Computed values

We ran r2SCAN meta-GGA on BaSrMg2F8 in I-4 (at 300 K) and found that its κL along a in a single 100 nm grain is 1.4 W m-1 K-1, its κL along b in a single 100 nm grain is 1.4 W m-1 K-1 and its lattice contribution to the thermal conductivity along c within one grain of size 100 nm is 1.2 W m-1 K-1.
When K_{i} diffusion in K2PtCl4 in P4/mmm, tetragonal (ion charge: 1, path: the easiest) is calculated with HSE06 on a learned potential's paths, the activation energy for migration is 0.43 eV.
We ran HSE06 hybrid DFT on MgIn2GeN4 in I-42m, tetragonal (biaxially strained by -1.5% in the (100) plane) and found that its softest optical mode frequency at q = 0 (negative if unstable) is 146.9 cm^-1.
When Li replacing Sr in Sr5CaAl2O8F2 in Fmm2, orthorhombic (8d: 0.17, 0, 0.34) is calculated with r2SCAN with HSE06 band edges (remark: further charges may be stable), the free-to-bound emission linewidth at 300 K (electron capture in charge state 0) is 0.74 eV.
We ran HISS on Y2IrSi in Amm2 (remark: without LO-TO splitting) and found that its top zone-centre optical mode is 346 cm^-1.
When RbAl5CSe6 in F-43m, cubic is calculated with r2SCAN+rVV10, the magnetic moment per atom is 0.00 Bohr magnetons per atom.
When NH4MnPO4·H2O in Pnma, orthorhombic is calculated with r2SCAN+U+rVV10 (remark: has imaginary modes; without LO-TO splitting), the top zone-centre optical mode is 3568 cm^-1.
We ran r2SCAN meta-GGA on MoRhPd2 in P4mm, tetragonal and found that its real permittivity ε′ at 633 nm is -11 and its ε2 at 633 nm is 34.